formula & space group & method & volume of the conventional unit cell [Å³] & number of atoms in the cell \\
\hline
strontium oxide (SrO) & P63/mmc & HSE & 80.80 & 4 \\